{"compound": "SrSeF", "space_group": "Immm", "method": "DFT-r2SCAN", "calculated band-gap energy [eV]": 0.00}